Computed values

| formula | symmetry | system | method | remark | result | experiment |
|---|---|---|---|---|---|---|
| ordered CoAs0.75P2.25 | R3 | - | DFT-r2SCAN | - | net magnetic moment μ 0.00 Bohr magnetons per atom | - |
| CeNi2Ge2 | I4/mmm | - | DFT-r2SCAN | - | net magnetic moment μ 0.00 Bohr magnetons per atom | - |
| SnCuO2 | P4mm | - | LDA+U | - | calculated bandgap 0.00 eV | - |
| ordered Ta0.5Nb0.5W | F-43m | - | DFT-PBEsol | - | bulk modulus 257 GPa | - |
| YRu2B2 | Fddd | - | r²SCAN, at 300 K with vibrations | - | vibrationally corrected r²SCAN volume at 300 K 14.37 Å^3/atom | - |
| Cr3F8 | P-1 | - | r²SCAN+U | - | ΔEf -2.93 eV/atom | - |
| CsCr2OS2 | Pmma | - | r²SCAN+rVV10 | - | largest local moment 2.77 μ_B; μ_0M_s 0.00 T; absolute spin polarisation at the Fermi level 0.0 %; magnetic energy difference ΔE = E_other − EFM (lowest-energy other order) -115 meV per magnetic atom | - |
| CaTiO3 | P4mm | - | DFT-PBE | - | calculated min. direct gap 2.952 eV | CaTiO3 (orthorhombic perovskite, Pnma): smallest direct gap 3.5 eV (Gamma-Gamma, approximate) |
| BeSi2P2 | I41/amd | - | DFT-r2SCAN | - | shear modulus G 72.1 GPa; Young's modulus E 174 GPa | - |
| RaBr2 | P42/mnm | - | r²SCAN+rVV10 | - | net magnetic moment μ 0.00 Bohr magnetons per atom | - |
| InAlO3 | Pm-3m | - | DFT-r2SCAN | - | ΔEf -2.08 eV/atom | - |
| TaCBr | P3m1 | - | DFT-HSE06 | - | calculated smallest valence-to-conduction band separation at the same k-point 2.37 eV | - |
| CaCuBeSi2 | I-4m2 | - | r²SCAN+rVV10 | - | ΔEf -0.38 eV/atom | - |
| layered LiCoO2 | - | - | DFT-r2SCAN | - | calculated smallest valence-to-conduction band separation at the same k-point 1.96 eV | - |
| AlCu | P-6m2 | - | DFT-PBEsol | - | basal-plane ρλ 12.99 10⁻¹⁶ Ω m²; ρλ along the c-axis 12.25 10⁻¹⁶ Ω m² | - |
| 16 µm of 2H-GaN, doped to 4e15 cm⁻³ | - | - | Golden-rule ionisation rates on PBE orbitals with energies corrected to HSE06 | - | hole ionisation threshold energy 4.49 eV | - |
| MoCoNiCu | I-4m2 | - | DFT-PBEsol | - | lowest Γ-point phonon frequency excluding acoustic modes (imaginary reported as negative) 185.8 cm-1 | - |
| alpha-Zr | - | at 4.5 GPa | DFT-PBE | - | electronic density of states near the Fermi level (within about 0.2 eV) 1.006 states/eV per atom; Fermi velocity averaged over the Fermi surface 3.379 10⁵ m/s | - |
| NbSnS4 | P2/m | 2D slab, 1 layer | r²SCAN+D3(BJ)-ATM | - | cleavage energy 0.28 J m-2 | - |
| BeMnO2 | I-42d | double counting: following, kelvin: 600 | PBEsol+DMFT at 600 K, paramagnetic | - | DMFT band gap in the paramagnetic phase 4.1 eV; largest long-lived local moment of the paramagnet along a single axis from dynamical mean-field theory 4.8 μ_B; max. local √⟨m_z²⟩ (DMFT) 4.82 μ_B | - |
| Cs2KScI6 | Fm-3m | - | r²SCAN+rVV10 | - | electron DOS mass 7.63 m₀; m*e along the lightest axis 2.54 m₀; electron effective mass in the heaviest direction 2.54 m₀; splitting between the lowest and next conduction bands at the conduction band minimum 0.32 eV; hole DOS mass 5.75 m₀; effective hole mass mh* along the direction of smallest mass 1.51 m₀ | - |
| CeNi2Cu2Al | Cmmm | - | DFT-r2SCAN | the magnetic order is undecided | largest local moment 0.69 μ_B; μ_0M_s 0.00 T; absolute spin polarisation at the Fermi level 0.0 %; magnetic energy difference ΔE = E_other − EFM (lowest-energy other order) -4 meV per magnetic atom | - |
| CrRuF8 | P-1 | - | r²SCAN+rVV10 | - | cell volume per atom 11.9 Å^3/atom | - |
| Li2Ni3CuGe2 | P-4m2 | - | DFT-r2SCAN | - | shear modulus G 49 GPa; Young's modulus E 132 GPa | - |